Simulation summary

With r2SCAN+U, we obtain for silver nickel chloride (AgNiCl<sub>4</sub>) [P2/m] a cell volume (Z = 1) of 137.4 Å³.
Calculations on cobalt manganese oxide (CoMn<sub>2</sub>O<sub>6</sub>) [P4<sub>2</sub>/mnm] with r2SCAN+U yield a cell volume (18 atoms) of 162.4 Å³ and a volume per atom of 9.020 Å³.
Calculations on Ca1 Cd2 Ge1 Si1 [I4mm] with MACE-MPA-0 (machine-learned potential) yield a cell volume of 222.6 Å³, a number of atoms in the cell of 10 and a volume per atom of 22.26 Å³.
Calculations on TlGaSe<sub>2</sub> (thallium gallium selenide) [I4/mcm] with SevenNet-l3i5 (machine-learned potential) yield a cell volume (16 atoms) of 442.9 Å³.
Calculations on Ba(O2)5 [P4/mcc] with r2SCAN+rVV10 yield a cell volume (Z = 2) of 332.2 Å³ and a volume per atom of 15.10 Å³.
Calculations on intermetallic Pt<sub>3</sub>Pd [I4/mmm] with r2SCAN meta-GGA yield a cell volume of 121.3 Å³ and a number of atoms in the cell of 8.
Calculations on rhenium iron silicide (ReFeSi) [P3m1] with r2SCAN meta-GGA yield a cell volume (6 atoms) of 75.06 Å³.
Calculations on L12 UIn<sub>3</sub> with r2SCAN meta-GGA yield a cell volume of 99.27 Å³ and a number of atoms in the cell of 4.
Calculations on platinum cobalt palladium silicide (Pt<sub>6</sub>CoPdSi<sub>8</sub>) [Pm] with SevenNet-0 (machine-learned potential) yield a cell volume (Z = 1) of 238.2 Å³ and a volume per atom of 14.89 Å³.
Calculations on rocksalt uranium monoarsenide with r2SCAN meta-GGA (remark: doubtful) yield a cell volume of 209.9 Å³ and a number of atoms in the cell of 8.
With r2SCAN+rVV10, we obtain for lanthanum yttrium copper silicide (LaYCu<sub>4</sub>Si<sub>4</sub>) [Cmmm] a cell volume (20 atoms) of 323.5 Å³ and a volume per atom of 16.17 Å³.
Calculations on Pd2AgSn [Fm-3m] with MACE-MPA-0 (machine-learned potential) yield a cell volume (Z = 4) of 276.2 Å³.